DFT results

bismuth nickel fluoride (BiNiF<sub>6</sub>) (P312) was studied in r²SCAN+U, where its volume of the unit cell (8 atoms) equals 110.3 Å³.
Cd<sub>3</sub>SeS<sub>2</sub> (P-3m1) was studied in r²SCAN+rVV10, where its unit cell volume (Z = 1) equals 125.1 Å³ and its volume per atom equals 20.85 Å³.
barium strontium zirconium oxide (BaSrZr<sub>2</sub>O<sub>6</sub>) (P4/mmm) was studied in SevenNet-l3i5 (machine-learned potential), where its unit cell volume equals 150.9 Å³ and its number of atoms in the cell equals 10.
tungsten zirconium selenide (WZrSe<sub>4</sub>) (P3m1) was studied in rVV10, where its cell volume V equals 142.7 Å³ and its number of formula units Z equals 1.
intermetallic Ni<sub>8</sub>Ga (I4/mmm) was studied in PBEsol, where its volume of the conventional unit cell (18 atoms) equals 191.2 Å³.
BiAgSeS (P3m1) was studied in HSE06, where its unit cell volume equals 314.3 Å³ and its number of atoms in the cell equals 12.
Within PBE, W2O5F (P4/mmm) is found to have a conventional cell volume (Z = 1) of 114.7 Å³.
aluminum tungsten oxide (Al<sub>2</sub>WO<sub>6</sub>) (P-31m) was studied in PET-MAD-S 1.6 (machine-learned potential), where its unit cell volume equals 83.80 Å³ and its number of atoms in the cell equals 9.
Within PBE, barium palladium silicide (BaPdSi<sub>3</sub>) (I4mm) is found to have a conventional cell volume (Z = 2) of 200.7 Å³ and a volume per atom of 20.07 Å³.
NaGe6 (Cmcm) was studied in r²SCAN, where its volume of the unit cell equals 623.4 Å³ and its number of formula units Z equals 4.
cesium rubidium platinum sulfide (CsRbPtS<sub>2</sub>) (Imm2) was studied in r²SCAN+rVV10, where its volume of the unit cell equals 272.2 Å³ and its number of formula units Z equals 2.
Within HSEsol, Cs<sub>2</sub>SbCl<sub>6</sub> (I4<sub>1</sub>/amd) is found to have a cell volume of 2284 Å³ and a number of atoms in the cell of 72.
Within PBE, InBSb2 (R3m) is found to have a conventional cell volume (hexagonal axes) of 321.5 Å³ and a number of atoms in the cell of 12.
lanthanum mercury bismuth oxide (LaHgBiO) (P4/nmm) was studied in PBEsol, where its cell volume (8 atoms) equals 186.5 Å³.
lithium calcium vanadium oxide (LiCa<sub>5</sub>V<sub>3</sub>O<sub>9</sub>) (C2/m) was studied in HSE06, where its volume of the conventional unit cell equals 853.9 Å³ and its number of atoms in the cell equals 72.
Within PBE, BiSbSe4 (Cmcm) is found to have a volume of the conventional unit cell of 898.3 Å³ and a number of atoms in the cell of 24.